{"formula": "rhombohedral tricalcium silicate", "xc": "r2SCAN", "powder SHG coefficient [pm/V]": 0.29, "d_max for E(2ω) ∥ E(ω) [pm/V]": 0.39, "Miller δ [pm/V]": 0.032}
{"formula": "AgC2N3", "sg": "P3121", "xc": "r2SCAN", "powder SHG coefficient [pm/V]": 0.14, "d_max for E(2ω) ∥ E(ω) [pm/V]": 0.21, "Miller δ [pm/V]": 0.006}